Computed values

Formula & Symmetry & System & Method & Remark & Result \\
\hline
P-3m1 CaZn2P2(0001) on R-3m Bi2Te3(0001) & - & - & r2SCAN+rVV10 & - & work of interfacial separation 0.41 J m-2; smallest cross-interface atomic separation 2.94 Å \\
NiLi3 & P4/mmm & on the lattice of NiAu3 & WC & - & mean density of states in a window of roughly ±0.2 eV centred on EF 0.490 states/eV per atom; average Fermi velocity 5.288 10⁵ m/s \\
InGeF₃ & P2₁/m, no. 11 & - & r2SCAN+rVV10 & - & C46 -1.6 GPa \\
Mn₂Co₃NiAu₂N & Fmm2, no. 42 & -2.25% biaxial strain in the (001) plane & PBEsol+DMFT & - & largest local d moment surviving at long times in the paramagnet 3.518 Bohr magnetons; instantaneous d-shell moment (maximum over sites) 3.691 Bohr magnetons \\
Ca₂ZnAl & Amm2, no. 38 & - & r2SCAN & - & imaginary dielectric function ε2 (interband only) at 3 eV 5.3; imaginary dielectric function ε2 (interband only) at 5 eV 4.8 \\
SrSnO₃ & R3̄c, no. 167 & positive charge carriers (holes) & HSE06 + spin-orbit coupling & - & thermoelectric power (TEP) at 900 K with doping of 1e+18 per cubic centimetre 827 uV/K; thermoelectric power (TEP) at 900 K with doping of 1e+19 per cubic centimetre 629 uV/K; thermoelectric power (TEP) at 900 K with doping of 1e+20 per cubic centimetre 431 uV/K; thermoelectric power (TEP) at 900 K with doping of 1e+21 per cubic centimetre 237 uV/K \\
Mg₃Cd₂Zn₃O₈ & Cm, no. 8 & at 6 GPa & WC & - & direction-averaged hole mass mh (harmonic mean) 0.834 mₑ \\
TiBiS₂ & P6̄m2, no. 187 & - & r2SCAN+SOC & - & mean density of states in a window of roughly ±0.2 eV centred on EF 0.301 states/eV per atom; largest on-site spin moment 0.670 Bohr magnetons; max. abs. orbital moment on a single atom 0.012 Bohr magnetons \\
RaCo₂(PO₄)₂ & R3̄, no. 148 & - & HSE06 & - & largest magnitude of the magnetisation integrated over one Co-centred atomic sphere 2.64 Bohr magnetons \\
C6H10O6 & C2 & - & r2SCAN+rVV10 & - & distance to the convex hull 216 meV per atom; atomisation energy per atom 4.55 eV per atom; ρ_calc 1.56 g/cc \\
chalcopyrite GaAlP₂ & - & - & r2SCAN & - & largest electro-optic tensor element rij 1.29 pm/V; max. electro-optic FOM (n³r) 30.8 pm/V; largest electro-optic n³r normalised to the permittivity along the field 2.96 pm/V \\
SrCd2InSn & Fmm2 & - & rMS-RPBEl & - & calculated energy band gap 0.00 eV \\
Ag₂HgGeS₄ & I4̄2m, no. 121 & mercury vacancy (V_{Hg}), in the growth that favours it most & r2SCAN with HSE06 band edges & further charges may be stable & defect formation energy E^f for a mid-gap Fermi level 1.32 eV \\
MnOF & P4₁2₁2, no. 92 & at 300 K & r2SCAN+U & - & κL 12 W/m·K; phonon thermal conductivity of the isotopically pure crystal 12 W/m·K; κL at 100 nm grain size 8.6 W/m·K; lattice thermal diffusivity 3.9 mm²/s; isochoric heat capacity per unit volume 3.05 MJ/(m³ K); heat-capacity-weighted anharmonic linewidth-to-frequency ratio in percent 1.6 \\
Ca3SbAs & Pmmn & electrons & HSE06 + spin-orbit coupling & - & thermoelectric power (TEP) at 300 K with doping of 1e+18 per cubic centimetre -413 uV/K; thermoelectric power (TEP) at 300 K with doping of 1e+19 per cubic centimetre -228 uV/K; thermoelectric power (TEP) at 300 K with doping of 1e+20 per cubic centimetre -128 uV/K; thermoelectric power (TEP) at 300 K with doping of 1e+21 per cubic centimetre -51 uV/K \\
KYb(CO₃)₂ & C2/c, no. 15 & - & HSE06 & - & calculated energy band gap 4.08 eV \\
Sr₂PuBr₆ & C2/m, no. 12 & - & r2SCAN+rVV10 & - & saturation magnetization 0.22 T \\
PtSnP & P2₁/c, no. 14 & - & r2SCAN & - & Pt-5d N(EF) per eV per Pt atom 0.022; Sn-5s N(EF) per eV per Sn atom 0.003; Sn-5p N(EF) per eV per Sn atom 0.015; P-3p N(EF) per eV per P atom 0.030 \\
GaN & - & complex formed by hydrogen in an interstitial position and a phosphorus substitutional on nitrogen (Hᵢ–P_{N}) & r2SCAN & - & Eb (positive if bound) for P_{N}× + Hᵢ• → (P_{N}–Hᵢ)• 0.04 eV; Eb (positive if bound) for P_{N}× + Hᵢ′ → (P_{N}–Hᵢ)′ 0.34 eV \\
Ti₄TaRu₃Al₂ & P4mm, no. 99 & - & PBEsol & - & formation enthalpy -0.48 eV per atom \\
Cs₂ReI₆ & Fm3̄m, no. 225 & - & r2SCAN+rVV10 & - & magnetic moment 0.00 μB per atom \\
MnAsTe₄ & P2/m, no. 10 & - & r2SCAN + spin-orbit coupling & - & MCA constant 1.07 MJ/m³; MAE 1.1 meV per magnetic atom; magnetic polarization J (spin only) 0.19 T \\
(100) Sc₂MgGa₂ surface & P4/mbm, no. 127 & a half-occupied layer of Mg termination above Ga & r2SCAN & - & mean tensile surface stress (τ11 + τ22)/2 1.2 N/m \\
K₂Na₄Be₂O₅ & P4₂/mnm, no. 136 & native sodium interstitial (Naᵢ), in the growth that favours it most & r2SCAN with HSE06 band edges & - & defect formation energy E^f for a mid-gap Fermi level 1.15 eV \\
ScIr₂Si₂ & P4/nmm, no. 129 & - & r2SCAN & - & calculated band gap including spin-orbit coupling 0.00 eV \\
BaBiO(BO₃) & Pnma, no. 62 & - & r2SCAN+rVV10 & - & atomic volume 15.1 Å^3/atom \\
CuAm2(SO4)2(TeO3)2 & P-1 & - & r2SCAN+U & - & μ_Cu -0.72 Bohr magnetons; μ_Am 5.47 Bohr magnetons \\
FeCo₅Ge₃ & P6₃/mcm, no. 193 & - & r2SCAN & - & bulk modulus B0 189 GPa \\
orthorhombic URe₂ & - & - & r2SCAN & - & first-neighbor distance r(Re–Re) 2.54 Å; shortest U–Re bond length 2.94 Å \\
β-ReCl₄ & - & at 300 K & r2SCAN+rVV10 & - & κL 1.0 W/m·K; phonon thermal conductivity of the isotopically pure crystal 1.1 W/m·K; κL at 100 nm grain size 0.83 W/m·K; lattice thermal diffusivity 0.65 mm²/s; isochoric heat capacity per unit volume 1.59 MJ/(m³ K); heat-capacity-weighted anharmonic linewidth-to-frequency ratio in percent 2.2 \\
B2 AgF & - & - & r2SCAN + spin-orbit coupling & The undoped crystal's own electrons and holes change the coefficient by 10 μV/K or more up to 10²¹ per cm³ at 300 K, up to 10²¹ at 600 K and up to 10²¹ at 900 K, and the second set's often at heavier doping and lower temperature too. Those values, of which some even have their sign reversed, hang on the overlap, and on giving electrons and holes the same relaxation time. r2SCAN can close a real gap. HSE06 gives these bands a gap of 1.18 eV & S_undoped(300 K) with DOS scattering -73 uV/K; S_undoped(600 K) with DOS scattering -64 uV/K; S_undoped(900 K) with DOS scattering -62 uV/K \\
HfNi5Si & P4/mmm & - & r2SCAN & - & total DOS at the Fermi energy calculated with SOC 0.24 per eV per atom; binding energy per atom relative to free atoms (SOC included) 5.23 eV per atom \\